Simulation summary

Task: estimate the DFT (r2SCAN) result for hexagonal TaNb4S8 [P63/mmc, #194].
Answer: volume 18.6 Å³ per atom

Task: estimate the HISS result for Sn4PtS3Se7 [Cm] (remark: doubtful: differences from other cells or methods may come from unequal k-meshes, smearings or other settings).
Answer: harmonic average of the effective mass of holes over crystal directions 0.601 m_0